crystal & space group & method & result \\
\hline
SrZn2N2 & C2/m & r2SCAN & effective hole mass parallel to b 0.56 m_0; effective hole mass 20° away from the [10−1] direction 0.68 m_0; effective hole mass 20° away from the [101] direction 1.4 m_0 \\
Li2Ti2CoRhSi2 & No. 115 & r2SCAN & hole effective mass mh* in the (001) plane 1.4 m_0; hole effective mass along c 5.5 m_0 \\
HgPu2Br6 (mercury plutonium bromide) & No. 12 & r²SCAN+rVV10 & hole effective mass along c 2.7 m_0; effective hole mass parallel to b 4.5 m_0; mh* (⊥ bc plane) 5.4 m_0 \\
BaRu(BO3)2 & No. 167 & r2SCAN & hole effective mass mh* in the (001) plane 1.9 m_0 \\
aluminum(III) oxide & No. 12 & r2SCAN & hole effective mass along c 1.1 m_0; effective hole mass parallel to b 2.5 m_0; mh* (⊥ bc plane) 26 m_0 \\
In3CrF6 (indium chromium fluoride) & No. 128 & r²SCAN+U & hole effective mass mh* in the (001) plane 2.0 m_0; hole effective mass along c 2.0 m_0 \\
BaBe2Si2O7 & No. 31 & r2SCAN & hole effective mass along c 3.6 m_0; mh* along a 6.9 m_0; effective hole mass parallel to b 17 m_0 \\